DFT results

Fr2CsH3 (space group I4/mmm) | PET-MAD-S 1.6 (machine-learned potential) | cell volume (Z = 2) 392.1 Å³
Ir<sub>2</sub>Au<sub>5</sub> (space group C2/m) | GGA-PBEsol | cell volume (Z = 2) 226.4 Å³ | volume per atom 16.17 Å³
SnGePb<sub>10</sub> (space group P3m1) | MS0 | cell volume 465.5 Å³ | number of formula units Z 1
ZrTi<sub>5</sub>O<sub>3</sub> (space group P31m) | DFT-LDA | cell volume 110.6 Å³ | number of formula units Z 1
YU<sub>3</sub>Bi<sub>4</sub> (space group Pm-3m) | GGA-PBEsol | cell volume 242.9 Å³ | number of formula units Z 1
MoPd<sub>6</sub>Al (space group P4/mmm) | EAM (force field) | cell volume 122.9 Å³ | number of formula units Z 1
CuIrNiAl (space group Pmmm) | GGA-PBEsol | cell volume (Z = 1) 48.95 Å³
Hf<sub>2</sub>Zr<sub>2</sub>Ta<sub>3</sub>NbSn<sub>4</sub> (space group C2) | r2SCAN meta-GGA | cell volume (24 atoms) 504.1 Å³ | volume per atom 21.00 Å³